First-principles data

r2SCAN+U run on Ba2 Mn1 O6 Po1 [No. 225] finished: (Vxx − Vyy)/Vzz at the Mn site = 0.00, (Vxx − Vyy)/Vzz at the Po site = 0.00
r2SCAN run on Co2 Hf1 Ir1 [No. 123] finished: (Vxx − Vyy)/Vzz at the Hf site = 0.00, Co-site Vzz = 3.72 ×10²¹ V/m², (Vxx − Vyy)/Vzz at the Co site = 0.01
r2SCAN run on Ba1 Ca3 Ga2 [No. 65] finished: (Vxx − Vyy)/Vzz at the Ba site = 0.77
r2SCAN run on TiCoNi2 [P4/mmm] finished: (Vxx − Vyy)/Vzz at the Ni site = 0.20, Ni NQCC (absolute value) = 6.47 MHz, highest ν_NQR(Ni) = 3.26 MHz
r2SCAN run on Ni1 S4 Ti2 [No. 227] finished: (Vxx − Vyy)/Vzz at the S site = 0.00, S NQCC (absolute value) = 2.83 MHz, highest ν_NQR(S) = 1.41 MHz
r2SCAN run on Ca1 Pd1 Sb1 [No. 187] finished: (Vxx − Vyy)/Vzz at the Sb site = 0.00, Sb NQCC (absolute value) = 218 MHz, highest ν_NQR(Sb) = 65.5 MHz
r2SCAN+rVV10 run on Na3 Se4 V1 [No. 215] finished: (Vxx − Vyy)/Vzz at the Se site = 0.00
r2SCAN run on Al1 Hf1 Pt1 Rh1 [No. 119] finished: (Vxx − Vyy)/Vzz at the Hf site = 0.00, Rh-site Vzz = -5.87 ×10²¹ V/m², (Vxx − Vyy)/Vzz at the Rh site = 0.00
r2SCAN run on Al2 Au4 Mg1 Y1 [No. 166] finished: (Vxx − Vyy)/Vzz at the Y site = 0.00, Mg-site Vzz = 0.46 ×10²¹ V/m², (Vxx − Vyy)/Vzz at the Mg site = 0.00, Mg NQCC (absolute value) = 2.23 MHz, highest ν_NQR(Mg) = 0.668 MHz
r2SCAN run on B1 Ba2 Pt6 Sn1 [No. 166] finished: (Vxx − Vyy)/Vzz at the Ba site = 0.00, Sn-site Vzz = -20.0 ×10²¹ V/m², (Vxx − Vyy)/Vzz at the Sn site = 0.00
r2SCAN run on Sc2SbS [R-3m] finished: (Vxx − Vyy)/Vzz at the S site = 0.00, S NQCC (absolute value) = 2.93 MHz, highest ν_NQR(S) = 1.46 MHz
r2SCAN run on thiospinel CuTi₂S₄ [No. 227] finished: (Vxx − Vyy)/Vzz at the S site = 0.00, S NQCC (absolute value) = 3.07 MHz, highest ν_NQR(S) = 1.53 MHz